Calculations on tetragonal NaInGeS4 (I-4, no. 82) with WC yield a unit cell volume (Z = 2) of 368.7 Å³.

Calculations on tetragonal KZn2Al2 intermetallic (I4/mmm, no. 139) with PET-OMat-S (machine-learned potential) (remark: doubtful: it relaxed to a cell whose proportions differ from the given one's by over 8%) yield a unit cell volume of 228.2 Å³ and a number of formula units Z of 2.

With r2SCAN, we obtain for monoclinic InB4Sb5 (Cm, no. 8) a cell volume (Z = 2) of 417.9 Å³.

Calculations on chalcopyrite Ga2AsP with r2SCAN yield a unit-cell volume of 343.0 Å³ and a number of formula units Z of 4.